First-principles data

1. Sc2Sb [P4/nmm]: r2SCAN magnetisation 0.069 T, spin polarisation at Fermi level 11 %